Task: estimate the DFT (r2SCAN) result for CrTiGe (space group Pnma, orthorhombic).
Answer: ρλ along the worst axis 98.5 ×10⁻¹⁶ Ω m²

Q: What does DFT (r2SCAN) give for RhAgF4 (space group P2_1/c, monoclinic)?
A: The highest infrared-active longitudinal optical mode frequency is 591 cm⁻¹.

Q: What does r²SCAN+rVV10 give for a self-trapped electron in Ba2CaAl2P4 (space group C2/m) (remark: no self-trapped carrier was found)?
A: The self-trapping energy EST is 0.00 eV.

Task: estimate the r²SCAN's bands fitted to HSE06's (with spin-orbit coupling) result for In5AuTe8 (space group P-42m, tetragonal) (temperature: 600, bands: hse06, carriers: holes, doping: 19).
Answer: band gap used in the calculation (HSE06 with spin-orbit coupling) 0.73 eV

Task: estimate the G0W0@r²SCAN result for Ge3SbO8 (space group Immm, orthorhombic).
Answer: G0W0/r2SCAN relative band narrowing at EF -6 %, r2SCAN+G0W0 occupied QP bandwidth 3.07 eV and quasiparticle renormalization factor Z at EF from G₀W₀ on top of r²SCAN 0.62

Task: estimate the DFT (r2SCAN) result for AlPt5Pd2 (space group I4/mmm, tetragonal).
Answer: Drude plasma frequency 4.44 eV, Fermi velocity vF (rms) 3.49 ×10⁵ m/s, ρ0λ product 10.5 ×10⁻¹⁶ Ω m², smallest intraband plasma frequency 2.48 eV, maximum plasma energy ħω_p 5.14 eV and ρλ along the most favorable axis 8.11 ×10⁻¹⁶ Ω m²

Task: estimate the DFT (r2SCAN) result for NpMn2Ge2 (space group I4/mmm).
Answer: magnetic moment 0.00 Bohr magnetons per atom

Task: estimate the r²SCAN+rVV10 result for SnCdSBr2 (space group Cmcm, orthorhombic).
Answer: magnitude of the S quadrupole coupling constant 2.14 MHz, highest NQR transition frequency for S 1.09 MHz, EFG Vzz (Br) 1.42 ×10²¹ V/m², asymmetry parameter of the electric field gradient at Br 0.94, magnitude of the Br quadrupole coupling constant 10.6 MHz and highest NQR transition frequency for Br 6.02 MHz

Q: What does DFT (r2SCAN) give for Al5Pd4Ni (space group P4/mmm, tetragonal)?
A: The B0 is 173 GPa.

Task: estimate the DFT (r2SCAN) result for TiSe (titanium monoselenide) (space group Pnma, orthorhombic).
Answer: second-order elastic constant C11 182 GPa, second-order elastic constant C12 77.9 GPa, second-order elastic constant C13 87.8 GPa, second-order elastic constant C22 181 GPa, second-order elastic constant C23 52.1 GPa and second-order elastic constant C33 178 GPa

Task: estimate the DFT (r2SCAN) result for TiSmGe (space group I4/mmm, tetragonal).
Answer: G 54.9 GPa, E 136 GPa, Poisson ratio 0.24, density 6.80 g/cm^3, hydrostatic bulk modulus 85.9 GPa and A^U 0.47

Task: estimate the PBE0 result for the Mg-Si pair (Mg_Ga–Si_Ga) in monoclinic gallium oxide.
Answer: complex binding energy for Mg_Ga (q = 0) + Si_Ga (q = +1) → (Mg_Ga-Si_Ga) (q = +1) (positive if bound) 0.19 eV and complex binding energy for Mg_Ga (q = -1) + Si_Ga (q = +1) → (Mg_Ga-Si_Ga) (q = 0) (positive if bound) 0.50 eV